When BaNi$_2$F$_6$ (space group Fm-3m, no. 225) (double counting: following, kelvin: 600) is calculated with PBEsol+DMFT at 600 K, paramagnetic, the maximum persistent local magnetic moment along one axis in the paramagnetic state (DMFT) is 1.9 Bohr magnetons and the maximum instantaneous local moment along a single axis (DMFT) is 1.95 Bohr magnetons.

When Gd$_2$Au$_2$Cd (space group P4/mbm, no. 127) is calculated with r²SCAN, the formation energy per atom is -0.77 eV/atom.